With r2SCAN+rVV10, we obtain for an Ir2Si(001)/calcium fluoride (110) junction (remark: this method failed a lab check: work of separation) a work of separation of 0.95 J/m2. With r2SCAN+rVV10, we obtain for R-3m KLaTe2(10-14) on F-43m InP(110) a work of separation of 0.39 J/m2, a shortest interfacial contact distance of 2.52 angstrom and a dipole potential step across the interface of -0.89 eV.